Simulation summary

MEAM (force field) run on rhombohedral Rh in R-3m, rhombohedral finished: unit-cell volume (hexagonal axes, 9 atoms) = 123.5 Å³, volume per atom = 13.73 Å³